r2SCAN+rVV10 gives 1L SnSe$_{2}$/TaN (100) (remark: the sheet didn't stay whole) a spacing of 2.44 Å, a work function of the contact of 3.18 eV and a change of vacuum level on adding the sheet of 1.93 eV.

r2SCAN+rVV10 gives the Rh (111)/LaScO$_{3}$ (100) interface a spacing of 1.75 Å.

r2SCAN+rVV10 predicts that the Nb (110)/BeAl$_{2}$O$_{4}$ (100) interface has a spacing of 2.02 Å.

r2SCAN+rVV10 predicts that the Ru (0001)/Li$_{2}$O (111) interface has a spacing of 2.66 Å.